DFT results

At the r2SCAN level, Ca5Mg6Sc (space group Immm, #71) shows a reflectance (450 nm) of 53 %, a reflectance (550 nm) of 59 %, a reflectance (633 nm) of 61 % and a reflectance (650 nm) of 62 %.

According to r2SCAN, CuMg6Rh2 (space group P42/mnm, #136) has a shear modulus of 26.9 GPa, a Young's modulus of 72.2 GPa, a Poisson ratio of 0.34, a density of 4.57 g/cm³, a hydrostatic bulk modulus of 77.4 GPa and a universal anisotropy index of 4.5.

At the r2SCAN+rVV10 level, AsCa3Cl3 (space group Pm-3m, #221) shows a volume of 27 Å³ per atom.

According to r2SCAN, Ge4Ni4Sc3 (space group Immm, #71) has a states at the Fermi level per eV per atom of its element (Sc 3d) of 0.56, a states at the Fermi level per eV per atom of its element (Ni 3d) of 0.50, a states at the Fermi level per eV per atom of its element (Ge 4s) of 0.011 and a states at the Fermi level per eV per atom of its element (Ge 4p) of 0.29.

According to HSE06 + spin-orbit coupling, holes in C4H5LiO6 (space group P21, #4) (remark: The holes are so heavy that they may hop rather than move in bands, which the calculation assumes) has a Seebeck coefficient at 300 K (doping 1e+18 per cm³) of 793 μV/K, a Seebeck coefficient at 300 K (doping 1e+19 per cm³) of 595 μV/K, a Seebeck coefficient at 300 K (doping 1e+20 per cm³) of 396 μV/K and a Seebeck coefficient at 300 K (doping 1e+21 per cm³) of 199 μV/K.

According to r2SCAN+rVV10, MgPaRb2Se4 (space group P2/m, #10) has a sizes of spin moments (with spin-orbit coupling, Pa) of 0.89 μB.

According to r2SCAN+U, CuMgNiF6 (space group P42nm) has a theoretical least direct gap of 0.96 eV.

According to r2SCAN with HSE06's shift, amorphous Hf30Zr25Ti23Al22 oxide (remark: a learned potential made the glass) has a theoretical Tauc gap of 4.424 eV and a refractive index at 633 nm of 2.116.

At the r2SCAN+rVV10 level, Cu3Mg(OH)6Cl2 (space group P-3m1) shows a mean phonon frequency (Cu) of 199 cm-1, a mean phonon frequency (Mg) of 308 cm-1, a mean phonon frequency (O) of 468 cm-1, a mean phonon frequency (H) of 1669 cm-1 and a mean phonon frequency (Cl) of 140 cm-1.

At the r2SCAN level, amorphous Al85Hf15 oxide (remark: a learned potential made the glass) shows a static dielectric constant of 10.690.

According to r2SCAN, MoTa3Zn8 (space group P3m1, #156) has an interband ε2 (3 eV) of 15 and an interband ε2 (5 eV) of 8.0.

At the r2SCAN, for its lowest face level, Ge8KLa16NaTe9 (space group P3m1, #156) shows a surface energy of 0.08 J/m².

According to HSE06, Fe2Mo (space group P63/mmc, #194) has a theoretical band gap of 0.0 eV.

According to r2SCAN+rVV10, Zn2SSe (space group Pm) has a theoretical widest gap near the Fermi level of 2.102 eV and a theoretical gap between filled and empty levels of 2.102 eV.

At the MACE-MPA-0 (machine-learned potential) level, Hf2InV (space group P4/mmm, #123) ((001) plane strained biaxially by -0.5%) shows a volume of 20 Å³ per atom.

According to r2SCAN, CoIrP (space group F-43m) has a formation energy of -0.5 eV per atom.

At the HSE06 level, a substitutional Ag impurity at the Au site (Ag_Au) in AuGeZn (space group F-43m, #216) (1/8 substitution) shows a density of states within about 0.4 eV of the Fermi level of 0.246 states/eV per atom.

At the PET-OMAD-S (machine-learned potential) level, Al7Ir (space group Cmmm, #65) shows a bulk modulus of 113 GPa.

According to r2SCAN, Cu2MgS2Se2Si (space group C2, #5) (600 K) has a frequency below which heat is carried (50%) of 31 cm-1 and a frequency below which heat is carried (90%) of 63 cm-1.

According to SevenNet-l3i5+D3(BJ) (machine-learned potential), AlCaInSe4 (space group I-4, #82) ((100) plane strained biaxially by +2%) has a volume of 29 Å³ per atom.

According to r2SCAN, Co2GeNi (space group P4/mmm, #123) has an absorption of a small sphere in water (400 to 700 nm) of 12 μm²/μm³ and an absorption of a small sphere in water (700 to 1350 nm) of 3.1 μm²/μm³.

According to r2SCAN, La3In (space group I4/mmm) has a net magnetic moment of 0.2 μB per atom.

At the r2SCAN with HSE06 band edges level, orthorhombic Ru2Si3 shows a p type limit above valence band of 0.11 eV and a n type limit below conduction band of 0.04 eV.

According to r2SCAN with HSE06 band edges, a native O interstitial (O_i) in ordered Hf0.25Zr0.75O2 (space group I-42m, #121) (at the defect's most favorable μ limit) (remark: further charges may be stable) has a formation energy with Fermi level in mid gap of 1.66 eV.